Computed values

* Li4MnBr6F (space group F-43m): r2SCAN+U+rVV10 electric field gradient Vzz at Li -0.10 ×10²¹ V/m², EFG asymmetry (Li) 0.00, magnitude of e²qQ/h at the Li site 0.099 MHz, max. NQR freq. (Li) 0.050 MHz, electric field gradient Vzz at Mn 0.00 ×10²¹ V/m², electric field gradient Vzz at Br 26.4 ×10²¹ V/m²
* Mg3Ag4Zn2 (space group C2/m): r²SCAN electric field gradient Vzz at Zn 0.39 ×10²¹ V/m², EFG asymmetry (Zn) 0.16, magnitude of e²qQ/h at the Zn site 1.15 MHz, max. NQR freq. (Zn) 0.343 MHz
* ZrTaFe (space group Imma): r²SCAN electric field gradient Vzz at Zr 4.05 ×10²¹ V/m², EFG asymmetry (Zr) 0.20, magnitude of e²qQ/h at the Zr site 17.2 MHz, max. NQR freq. (Zr) 5.13 MHz, electric field gradient Vzz at Ta 9.16 ×10²¹ V/m², EFG asymmetry (Ta) 0.18
* Ba2TiIrO6 (space group Fm-3m): r²SCAN electric field gradient Vzz at Ba 0.00 ×10²¹ V/m², electric field gradient Vzz at Ti 0.00 ×10²¹ V/m², electric field gradient Vzz at Ir 0.00 ×10²¹ V/m², electric field gradient Vzz at O 9.32 ×10²¹ V/m², EFG asymmetry (O) 0.00, magnitude of e²qQ/h at the O site 5.77 MHz
* InBrCl2 (space group P-1): r2SCAN+rVV10 electric field gradient Vzz at In 0.74 ×10²¹ V/m², EFG asymmetry (In) 0.23, magnitude of e²qQ/h at the In site 13.7 MHz, max. NQR freq. (In) 2.28 MHz, electric field gradient Vzz at Br -29.3 ×10²¹ V/m², EFG asymmetry (Br) 0.32
* AlPO4 (space group P21): r²SCAN electric field gradient Vzz at Al 0.27 ×10²¹ V/m², EFG asymmetry (Al) 0.70, magnitude of e²qQ/h at the Al site 0.972 MHz, max. NQR freq. (Al) 0.270 MHz, electric field gradient Vzz at P 0.45 ×10²¹ V/m², EFG asymmetry (P) 0.22
* L12 MnPd3 (space group Pm-3m): r²SCAN electric field gradient Vzz at Mn -0.14 ×10²¹ V/m², EFG asymmetry (Mn) 0.00, magnitude of e²qQ/h at the Mn site 1.09 MHz, max. NQR freq. (Mn) 0.326 MHz, electric field gradient Vzz at Pd -2.50 ×10²¹ V/m², EFG asymmetry (Pd) 0.25
* CaLaCu2Ga2 (space group P-3m1): r²SCAN electric field gradient Vzz at Ca -1.11 ×10²¹ V/m², EFG asymmetry (Ca) 0.00, magnitude of e²qQ/h at the Ca site 1.10 MHz, max. NQR freq. (Ca) 0.236 MHz, electric field gradient Vzz at La -4.49 ×10²¹ V/m², EFG asymmetry (La) 0.00
* LaAu2ZnGa2 (space group P-3m1): r²SCAN electric field gradient Vzz at La -1.38 ×10²¹ V/m², EFG asymmetry (La) 0.00, magnitude of e²qQ/h at the La site 6.86 MHz, max. NQR freq. (La) 1.47 MHz, electric field gradient Vzz at Zn 0.54 ×10²¹ V/m², EFG asymmetry (Zn) 0.00
* HgS (space group P63/m): r2SCAN+rVV10 electric field gradient Vzz at S -6.65 ×10²¹ V/m², EFG asymmetry (S) 0.49, magnitude of e²qQ/h at the S site 11.2 MHz, max. NQR freq. (S) 5.80 MHz
* BaAu6Sn2 (space group P4/mmm): r²SCAN electric field gradient Vzz at Ba -2.43 ×10²¹ V/m², EFG asymmetry (Ba) 0.00, magnitude of e²qQ/h at the Ba site 13.8 MHz, max. NQR freq. (Ba) 6.92 MHz, electric field gradient Vzz at Sn 8.18 ×10²¹ V/m², EFG asymmetry (Sn) 0.00
* In3AsTeSe2 (space group Cm): r2SCAN+rVV10 electric field gradient Vzz at As 2.50 ×10²¹ V/m², EFG asymmetry (As) 0.58, magnitude of e²qQ/h at the As site 18.8 MHz, max. NQR freq. (As) 9.91 MHz, electric field gradient Vzz at Te -16.3 ×10²¹ V/m², EFG asymmetry (Te) 0.11
* Cu2CoCl5 (space group Cm): r2SCAN+U+rVV10 electric field gradient Vzz at Cu -7.38 ×10²¹ V/m², EFG asymmetry (Cu) 0.52, magnitude of e²qQ/h at the Cu site 39.2 MHz, max. NQR freq. (Cu) 20.5 MHz, electric field gradient Vzz at Co -7.30 ×10²¹ V/m², EFG asymmetry (Co) 0.53
* Ba2CdSbP (space group P2_1/m): r2SCAN+rVV10 electric field gradient Vzz at Cd 22.8 ×10²¹ V/m², EFG asymmetry (Cd) 0.48, electric field gradient Vzz at Sb -11.3 ×10²¹ V/m², EFG asymmetry (Sb) 0.63, magnitude of e²qQ/h at the Sb site 148 MHz, max. NQR freq. (Sb) 41.6 MHz
* SrIn2As2O7 (space group R32): r²SCAN electric field gradient Vzz at Sr -3.36 ×10²¹ V/m², EFG asymmetry (Sr) 0.00, magnitude of e²qQ/h at the Sr site 24.8 MHz, max. NQR freq. (Sr) 4.13 MHz, electric field gradient Vzz at In -8.54 ×10²¹ V/m², EFG asymmetry (In) 0.00
* Y5Ni2In (space group I4/mcm): r²SCAN electric field gradient Vzz at Ni -4.00 ×10²¹ V/m², EFG asymmetry (Ni) 0.05, magnitude of e²qQ/h at the Ni site 15.7 MHz, max. NQR freq. (Ni) 7.83 MHz, electric field gradient Vzz at In -6.71 ×10²¹ V/m², EFG asymmetry (In) 0.00